Compound & Space group & System & Method & Percentage ratio of third-order to harmonic forces under classical thermal sampling & Percent of heat-carrying phonon scattering due to four-phonon processes & Coherence contribution to lattice thermal conductivity in percent \\
\hline
ν-dysprosium orthoborate & P-1 & temperature: 600 K & r2SCAN meta-GGA & 18 & 15 & 29 \\
BBa$_3$O$_3$Sb & P6$_3$/mmc & temperature: 600 K & r2SCAN+rVV10 & 23 & 15 & 17 \\
CuNi$_2$O$_6$Te & P1 & temperature: 600 K & r2SCAN+U & 21 & 11 & 11 \\
AsAuCaSr & F-43m & temperature: 300 K & r2SCAN+rVV10 & 23 & 14 & 13 \\